Calculated properties

Calculations on AuScSnS3 (space group Cmcm) with r2SCAN meta-GGA yield a m_e* of 0.41 m_e.